First-principles data

r²SCAN+rVV10 gives SrZn2Sb2 [Amm2, No. 38] a volume of the unit cell (Z = 2) of 272.4 Å³.
MACE-MPA-0 (machine-learned potential) gives NiFe2 [Fm-3m, No. 225] a volume of the unit cell of 168.9 Å³ and a number of formula units Z of 4.
PBEsol+D3(BJ) gives CsCu3Se2 [P-3m1, No. 164] a volume of the unit cell of 157.8 Å³, a number of formula units Z of 1 and a volume per atom of 26.30 Å³.
RPBE predicts that wurtzite LiCl has a volume of the unit cell of 90.69 Å³, a number of atoms in the cell of 4 and a volume per atom of 22.67 Å³.
r²SCAN+rVV10 predicts that NaBiCl4 [P2/c, No. 13] has a volume of the unit cell (12 atoms) of 330.7 Å³.
LDA predicts that Ba2Mg2SeS3 [Pmm2] has a volume of the unit cell of 198.1 Å³ and a number of formula units Z of 1.
LAK gives Ca3In2O6 [I4/mmm] a volume of the unit cell (Z = 2) of 327.9 Å³.
PBEsol gives Ti2VMoN4 [P-6m2, No. 187] a volume of the unit cell of 74.34 Å³ and a number of formula units Z of 1.
PET-OMat-S (machine-learned potential) predicts that ScTiIr2 [P4/mmm] has a volume of the unit cell of 64.40 Å³ and a number of formula units Z of 1.
r²SCAN+D3(BJ) gives C16H11ClO [P1] a volume of the unit cell (Z = 1) of 287.4 Å³.
PBE predicts that SnGe [R-3m] has a volume of the unit cell (hexagonal axes) of 366.0 Å³ and a number of formula units Z of 6.
r²SCAN+rVV10 predicts that CdCl2-type NiCl2 has a volume of the unit cell (hexagonal axes) of 176.6 Å³ and a number of atoms in the cell of 9.
SevenNet-l3i5 (machine-learned potential) gives MgCdO2 [Pmmn, No. 59] a volume of the unit cell of 93.53 Å³ and a number of formula units Z of 2.
PET-OMat-S (machine-learned potential) gives Chevrel-phase NaMo6Se8 a volume of the unit cell (hexagonal axes, 45 atoms) of 974.2 Å³.
r2SCAN predicts that Zn3Hg2SeTe4 [R3m, No. 160] has a volume of the unit cell (hexagonal axes) of 901.8 Å³ and a number of formula units Z of 3.
r²SCAN+rVV10 gives C4H16Cd2O15S [C2/c] a volume of the unit cell (Z = 4) of 1420 Å³.
HSE06 predicts that Na2AgAlP2 [Ibam, No. 72] has a volume of the unit cell (24 atoms) of 473.0 Å³ and a volume per atom of 19.71 Å³.
r2SCAN gives Li3Ti3Mo4Si4N16 [P2/m, No. 10] a volume of the unit cell (Z = 1) of 297.0 Å³.
GAM predicts that Cs5CuO2Te [P4/mmm, No. 123] has a volume of the unit cell (Z = 1) of 370.6 Å³ and a volume per atom of 41.18 Å³.
PET-OMat-S (machine-learned potential) predicts that GaAlB2As3P [Pm, No. 6] has a volume of the unit cell (Z = 1) of 144.2 Å³.
PET-OMat-S (machine-learned potential) predicts that Pt6In [R-3, No. 148] has a volume of the unit cell (hexagonal axes) of 345.8 Å³ and a number of formula units Z of 3.
WC gives InSiCN [P3m1, No. 156] a volume of the unit cell of 50.17 Å³, a number of atoms in the cell of 4 and a volume per atom of 12.54 Å³.
r²SCAN+D3(BJ) predicts that CaMg2Bi2 [P-3m1, No. 164] has a volume of the unit cell (5 atoms) of 148.1 Å³ and a volume per atom of 29.62 Å³.
SevenNet-0 (machine-learned potential) gives Mn2AgZn [P4/mmm, No. 123] (remark: doubtful: it relaxed to a cell whose proportions differ from the given one's by over 8%) a volume of the unit cell (Z = 1) of 60.44 Å³.
r2SCAN predicts that Ag3YCl6 [R-3, No. 148] has a volume of the unit cell (hexagonal axes) of 754.2 Å³ and a number of formula units Z of 3.
LDA predicts that TlAlSSe [R3m, No. 160] has a volume of the unit cell (hexagonal axes) of 254.9 Å³ and a number of formula units Z of 3.
r²SCAN+U+rVV10 gives MgMn2Si4O12 [P-1] a volume of the unit cell of 223.2 Å³, a number of atoms in the cell of 19 and a volume per atom of 11.75 Å³.
r²SCAN+D3(BJ) gives Ag4Si2Te5Se [Cm] a volume of the unit cell of 692.1 Å³, a number of formula units Z of 2 and a volume per atom of 28.84 Å³.
vdW-DF3-opt2 gives HgSe [P42/mnm] a volume of the unit cell of 251.9 Å³ and a number of atoms in the cell of 8.
PBEsol predicts that La2NiPd3Zn3Ge3 [P3m1, No. 156] has a volume of the unit cell (Z = 1) of 210.2 Å³.
r2SCAN gives WFeP [Pnma] a volume of the unit cell of 142.7 Å³, a number of formula units Z of 4 and a volume per atom of 11.89 Å³.
optB86b-vdW predicts that RbKZn2P2 [P-3m1, No. 164] has a volume of the unit cell of 149.9 Å³ and a number of atoms in the cell of 6.